Formula & Symmetry & Theory & Result \\
\hline
In$_{4}$HgAs$_{4}$Se & No. 160 & DFT (PBEsol) & volume of the unit cell (hexagonal axes) 849.9 Å³; number of atoms in the cell 30; volume per atom 28.33 Å³ \\
PdRuO$_{4}$ & No. 65 & SevenNet-0 (machine-learned potential) & volume of the unit cell (Z = 2) 133.0 Å³; volume per atom 11.08 Å³ \\